Simulation summary

Formula & Space group & Theory & Result \\
\hline
Ti2Ga & P63/mmc & vdW-DF-C09 & cell volume V (6 atoms) 94.53 Å³; volume per atom 15.75 Å³ \\
disodium cyanamide (Na$_2$CN$_2$) & C2/m, No. 12 & MACE-MPA-0 (machine-learned potential) & conventional cell volume 138.7 Å³; number of atoms in the cell 10 \\
LaGa2 & Fd-3m & PET-OMat-S (machine-learned potential) & volume of the conventional unit cell 531.2 Å³; number of formula units Z 8; volume per atom 22.13 Å³ \\
Mg$_2$Nb$_{11}$Ga$_{39}$O$_4$ (magnesium niobium gallium oxide) & Cmmm, No. 65 & r²SCAN & unit cell volume 1726 Å³; number of atoms in the cell 112 \\
Ag$_2$GaAsSe$_4$ & I$\bar{4}$, No. 82 & r²SCAN & unit cell volume 423.5 Å³; number of formula units Z 2 \\
(P$_3$N$_3$Br$_6$)(Br$_2$) & Cm, No. 8 & r2SCAN+rVV10 & volume of the unit cell (Z = 2) 786.5 Å³ \\
B2 TiPd & Pm-3m & MACE-MPA-0 (machine-learned potential) & unit cell volume 32.33 Å³; number of formula units Z 1 \\
Na-Au compound Na$_2$Au & I4/mcm, No. 140 & SevenNet-l3i5 (machine-learned potential) & unit cell volume (Z = 4) 313.1 Å³ \\
Mg$_2$ZnP$_2$ (magnesium zinc phosphide) & P3m1, No. 156 & LAK & conventional cell volume 92.45 Å³; number of atoms in the cell 5 \\
Gd$_2$Pd$_4$SiGe$_3$ & Amm2, No. 38 & HSE06 & volume of the conventional unit cell 362.2 Å³; number of formula units Z 2 \\
Na$_2$MgSiS$_4$ & I$\bar{4}$2m, No. 121 & LDA+SOC & cell volume (16 atoms) 300.5 Å³ \\
cesium tribromide (CsBr$_3$) & R$\bar{3}$m, No. 166 & LDA & unit cell volume (hexagonal axes, Z = 3) 396.8 Å³; volume per atom 33.07 Å³ \\
Ir-Pd compound Ir$_3$Pd & Pm$\bar{3}$m, No. 221 & PET-OMat-S (machine-learned potential) & volume of the conventional unit cell 58.69 Å³; number of atoms in the cell 4 \\
Ag-Au compound Ag$_2$Au & R$\bar{3}$m, No. 166 & r²SCAN & unit-cell volume (hexagonal axes) 156.1 Å³; number of atoms in the cell 9 \\
Cs3Na2CeBr9 & P-3m1 & r2SCAN+rVV10 & cell volume 541.0 Å³; number of atoms in the cell 15; volume per atom 36.07 Å³ \\
CdZnS$_2$ (cadmium zinc sulfide) & P3m1, No. 156 & MACE-MPA-0 (machine-learned potential) & unit cell volume 92.53 Å³; number of formula units Z 1 \\
Cd5HgS3TeSe2 & Cm & r²SCAN & cell volume V 677.5 Å³; number of atoms in the cell 24 \\
ordered Sc$_2$Al$_{0.5}$In$_{0.5}$Si$_2$ & P4/m, No. 83 & PBEsol & cell volume (10 atoms) 175.9 Å³ \\
HfNi$_3$B$_2$ (hafnium nickel boride) & P6/mmm, No. 191 & r²SCAN & cell volume V 61.98 Å³; number of formula units Z 1 \\
Sc$_2$TiRu$_5$Si$_2$ (scandium titanium ruthenium silicide) & P4/mbm, No. 127 & r²SCAN & unit-cell volume (20 atoms) 299.4 Å³ \\
Fe-Pt-Pd compound Fe$_3$PtPd$_4$ & Pmmm, No. 47 & EAM (force field) & unit cell volume (Z = 1) 108.7 Å³ \\
Cu$_2$CdO$_4$ (copper cadmium oxide) & I4$_1$/a, No. 88 & SevenNet-0 (machine-learned potential) & volume of the conventional unit cell 312.0 Å³; number of formula units Z 4; volume per atom 11.14 Å³ \\
WN & P63mc & SevenNet-l3i5 (machine-learned potential) & conventional cell volume 47.79 Å³; number of formula units Z 2 \\
TlSbO$_3$ & Fd$\bar{3}$m, No. 227 & r²SCAN & unit cell volume (Z = 16) 1194 Å³ \\
Au3SnBi2 & I4/mmm & SevenNet-0 (machine-learned potential) & cell volume 311.0 Å³; number of formula units Z 2; volume per atom 25.92 Å³ \\
Mg-Pt-Ga compound MgPtGa$_3$ & I4mm, No. 107 & HSE12s & volume of the unit cell (10 atoms) 178.5 Å³; volume per atom 17.85 Å³ \\
Ti-Ta-Nb-Co compound TiTaNbCo$_9$ & Amm2, No. 38 & PBE & volume of the conventional unit cell (24 atoms) 287.2 Å³ \\
ordered TiV$_3$Si$_{0.5}$Ge$_{1.5}$ & C2, No. 5 & PBEsol & cell volume (24 atoms) 338.0 Å³ \\
ordered In$_{0.5}$Ga$_{0.5}$As$_{0.75}$Sb$_{0.25}$ & Amm2, No. 38 & OFR2 & volume of the unit cell (16 atoms) 426.0 Å³ \\
Ti2Fe & Cmcm & r²SCAN & cell volume (12 atoms) 172.7 Å³ \\
NbSi (niobium silicide) & Cmcm, No. 63 & r2SCAN+rVV10 & cell volume (Z = 4) 122.1 Å³ \\
AgAuSe (silver gold selenide) & Cmcm, No. 63 & HSE06 & volume of the unit cell 298.6 Å³; number of atoms in the cell 12 \\